Calculated properties

compound, space group, case, functional, remark, result
Zn2LaBiO6, R-3, +5.4% shear strain between [11-20] and [1-100], HSE06, -, mean electron mass 0.45 m_e
Cs2SnAsH, #11, -, r2SCAN + SOC, -, valence spin splitting 0.00 meV; valence spin splitting coefficient α 0.00 eV Å; conduction spin splitting 0.00 meV; conduction spin splitting coefficient α 0.00 eV Å
LiLa4CuO8(010), #65, "O termination above O and 2 La, from the bulk band edges", r2SCAN, -, surface electron affinity 3.7 eV
MgAgSb, #216, absolute temperature 300 K, r2SCAN+rVV10, -, frequency below which heat is carried in 100 nm grains (50%) 48 cm-1; frequency below which heat is carried in 100 nm grains (90%) 105 cm-1
TiSn2O4, #135, absolute temperature 300 K, r2SCAN, -, median free path (heat carriers) 25 nm; median speed (heat carriers) 2.4 km/s; median lifetime (heat carriers) 9.3 ps
cubic V3Sn(110)/tetragonal BaTiO3(110) junction, -, -, r2SCAN+rVV10, -, shortest distance across 1.85 Å; interface dipole 0.17 eV
VCoPt2, P4/mmm, -, r2SCAN, -, net moment 0.0 μB/atom
amorphous Al51Mg49 oxide, -, -, r2SCAN+rVV10, a learned potential made the glass, electronic dielectric constant 2.80; static dielectric constant 9.43
RhSn2, #70, -, PBEsol, -, density of states within about 0.4 eV of the Fermi level 0.447 states/eV per atom
La8Al2Si, #12, -, r2SCAN, -, plasma frequency 2.18 eV; rms Fermi velocity 2.63 ×10⁵ m/s; resistivity times mean free path 29.4 ×10⁻¹⁶ Ω m²; lowest plasma frequency 1.77 eV; highest plasma frequency 2.67 eV; resistivity times mean free path along best axis 21.2 ×10⁻¹⁶ Ω m²
BaFeAl3, #221, -, r2SCAN + SOC, -, "orbital moments (spins along a, Fe) 0.037 μB"
CrPd12Ga3, P4/mmm, -, r2SCAN, -, energy of formation -0.4 eV/atom
CaAl2Te4, #66, -, AM05, doubtful: it includes the strain energy of another functional's geometry, energy of formation -0.7 eV/atom
AmOI, P4/nmm, -, r2SCAN+rVV10, -, mean interband ε2 from 800 to 2500 nm 3.0
Bi4AuTe3, #166, -, r2SCAN+D4, -, energy above competing phases 19 meV/atom; states at Fermi level 0.29 per eV per atom
AgPdSnS4, Imma, -, r2SCAN, -, field gradient Vzz (Ag) -3.32 ×10²¹ V/m²; field gradient's asymmetry (Ag) 0.90; field gradient Vzz (Sn) -7.42 ×10²¹ V/m²; field gradient's asymmetry (Sn) 0.15
LiIn5O8, F-43m, -, r2SCAN+rVV10, -, net moment 0.0 μB/atom
Pm-3m LaMg(110) on Pmc21 ScAlN2(110) [wurtzite (10-10)], -, -, r2SCAN+rVV10, this method failed a lab check: work of separation, work of separation 1.78 J/m²
CdBe5S5Se, #156, -, PET-OMAD-S (machine-learned potential), -, volume 16 Å³/atom
cubic Sr2Si, Fm-3m, -, r2SCAN, -, shear modulus 19.8 GPa; Young's modulus 48.9 GPa; Poisson ratio 0.24; density 3.04 g/cm³; hydrostatic bulk modulus 30.9 GPa; universal anisotropy index 0.55
scheelite LuNbO4, -, -, HSE06, -, lattice constant a 5.138 Å; lattice constant c 10.85 Å; density 7.697 g/cm³; mean distance to the nearest neighbour 1.935 Å
InAlO3, #194, -, HSE06, -, Young's modulus in HSE06 260 GPa; shear modulus in HSE06 100 GPa; bulk modulus 209 GPa
Hg2SnSiP4, I-4, -, r2SCAN shifted to the HSE06 gap, -, refractive index at long wavelengths 3.46; electronic permittivity 12.0; refractive index at 589 nm 4.37; birefringence at long wavelengths 0.037; birefringence at 589 nm 0.027; onset of direct absorption at 1 per μm 1.30 eV
BaGeF6, #166, O on the F site, r2SCAN with HSE06 band edges, -, zero phonon line (hole capture at charge -1) 4.30 eV; relaxation energy (hole capture at charge -1) 1.85 eV; mean phonon energy (hole capture at charge -1) 49 meV; lower bound on the Huang Rhys factor (hole capture at charge -1) 37.6; classical barrier to nonradiative capture (hole capture at charge -1) 0.81 eV; emission peak if radiative (hole capture at charge -1) 2.45 eV